First-principles data

BaCaCu2Si2(11-20) slab (P-3m1), 4.1 Å thick by vdW-DF3-opt1 → work function Φ 3.24 eV
La2Ni2AlSi (P4mm) by HSE06 → N(E) within ~0.2 eV of EF 0.452 states/eV per atom, G_Hill 23.58 GPa, Young's modulus (Voigt–Reuss–Hill average) 61.89 GPa, single-crystal elastic constant C11 135.1 GPa, single-crystal elastic constant C12 37.27 GPa, single-crystal elastic constant C13 37.54 GPa
HfCu2Au8 (C2/m) by r2SCAN → imaginary part of the interband dielectric function at 0.5 eV 64, imaginary part of the interband dielectric function at 0.75 eV 53, imaginary part of the interband dielectric function at 1 eV 46, imaginary part of the interband dielectric function at 1.25 eV 44, imaginary part of the interband dielectric function at 1.5 eV 36, imaginary part of the interband dielectric function at 2 eV 20
BaCd17Pb (R3m) by r2SCAN with the coupling to phonons → γ (r2SCAN) 29.18 mJ/(mol K²)
TiNiCu2 (P4/nmm) by PBEsol → min. optical phonon freq. at Γ (imag. as negative) 95.74 1/cm
In2Ga2N2AsSb (C2) by r2SCAN → volume 19.7 Å³/atom
Ca2Pd4P3 (I-4m2) by r2SCAN → 400–700 nm absorption cross section per volume of a sphere in water in the small-particle limit 21 μm²/μm³, 700–1350 nm absorption cross section per volume of a sphere in water in the small-particle limit 7.4 μm²/μm³
Co3Mn4SiO13(OH)3 (P1) by r2SCAN+rVV10 → E_form -1.79 eV/atom